Formula  Symmetry  Theory  Result
barium hexafluorogermanate  R$\bar{3}$m, No. 166  r2SCAN meta-GGA  conventional cell volume (hexagonal axes) 331.7 Å³; number of atoms in the cell 24
In3GaO6  R3  GGA-PBE  unit cell volume (hexagonal axes) 369.4 Å³; number of atoms in the cell 30; volume per atom 12.31 Å³
WReB$_8$  P$\bar{6}$m2, No. 187  r2SCAN meta-GGA  unit-cell volume 81.20 Å³; number of atoms in the cell 10
B1 zinc(II) sulfide  -  GGA-PBEsol  volume of the conventional unit cell 126.6 Å³; number of atoms in the cell 8
Zr$_2$NbC$_2$  C2/m, No. 12  r2SCAN meta-GGA  unit cell volume 297.0 Å³; number of atoms in the cell 20
Y$_3$IrAg$_2$  P$\bar{3}$m1, No. 164  LAK  conventional cell volume 140.7 Å³; number of atoms in the cell 6; volume per atom 23.45 Å³
Ca$_2$Gd$_2$O$_5$  Cmcm, No. 63  r2SCAN meta-GGA  unit-cell volume (Z = 4) 517.0 Å³
LaNiSb2  P4/nmm  GGA-PBEsol  unit cell volume 188.9 Å³; number of formula units Z 2; volume per atom 23.61 Å³
Ti$_2$Co$_7$  Fmmm, No. 69  SevenNet-l3i5 (machine-learned potential)  unit-cell volume (Z = 4) 431.9 Å³; volume per atom 12.00 Å³
BaCaFeNbO$_6$  F$\bar{4}$3m, No. 216  GGA-PBE  unit cell volume 521.7 Å³; number of atoms in the cell 40; volume per atom 13.04 Å³
CsCl-type LiAg  Pm-3m  rSCAN  cell volume V 31.37 Å³; number of atoms in the cell 2
InGa6Sb29  P3m1  r2SCAN+rVV10  conventional cell volume 1066 Å³; number of atoms in the cell 36; volume per atom 29.62 Å³
FeReS4  P2/m  GGA-PBEsol  cell volume V (6 atoms) 86.20 Å³
HfCo$_2$Si$_2$  I4/mmm, No. 139  r2SCAN meta-GGA  volume of the unit cell (10 atoms) 130.4 Å³
Rb2LiLuCl6  R-3m  WC  unit cell volume (hexagonal axes) 1625 Å³; number of formula units Z 6; volume per atom 27.09 Å³
Zr$_2$NbCo$_2$  Immm, No. 71  HISS  unit cell volume 165.6 Å³; number of atoms in the cell 10; volume per atom 16.56 Å³